Simulation summary

r2SCAN+D3(BJ)-ATM run on ordered In2Si1.5Ge0.5O7 in R-3m finished: hole conductivity effective mass (directional harmonic mean) = 3.028 m_0, maximum zone-centre vibrational frequency of the computational cell = 866.3 cm⁻¹, ΔE_mix vs. Fd-3m In2Si2O7 and Fd-3m In2Ge2O7 = -1.908 meV/atom